Calculated properties

Calculations on MgRh2Si in P4/mmm, no. 123 with PBEsol yield a conventional cell volume of 54.37 Å³ and a number of atoms in the cell of 4.
With r²SCAN+D4, we obtain for Ta2Te3 in C2/m, no. 12 a conventional cell volume (20 atoms) of 536.8 Å³.
Calculations on TaCu5 in P-62m with PBEsol yield a conventional cell volume (6 atoms) of 74.89 Å³.
Calculations on Ti6Ga2N in P-3m1, no. 164 with PET-OMat-S (machine-learned potential) yield a conventional cell volume (Z = 1) of 134.1 Å³ and a volume per atom of 14.90 Å³.
With HSE06, we obtain for GeSe2 (germanium(IV) selenide) in I-42d, no. 122 a conventional cell volume of 344.0 Å³ and a number of formula units Z of 4.
Calculations on LuTeH in P-6m2, no. 187 with r²SCAN+D4 yield a conventional cell volume (3 atoms) of 54.36 Å³ and a volume per atom of 18.12 Å³.
With LDA, we obtain for LiCa2Os3 in P63/mmc a conventional cell volume of 205.4 Å³ and a number of atoms in the cell of 12.
With PET-MAD-S 1.6 (machine-learned potential), we obtain for high quartz (silicon(IV) oxide) a conventional cell volume (Z = 3) of 123.0 Å³.
Calculations on SrGeF6 in Fm-3m with SCAN yield a conventional cell volume of 596.1 Å³ and a number of formula units Z of 4.
With OFR2, we obtain for IrZn2Ge in P6_3/mmc, no. 194 a conventional cell volume of 122.5 Å³, a number of formula units Z of 2 and a volume per atom of 15.31 Å³.
Calculations on PbGeBiAs in R3m with LDA yield a conventional cell volume (hexagonal axes) of 333.8 Å³ and a number of formula units Z of 3.
Calculations on TiMo2N2 in R-3m with r2SCAN yield a conventional cell volume (hexagonal axes) of 166.8 Å³, a number of atoms in the cell of 15 and a volume per atom of 11.12 Å³.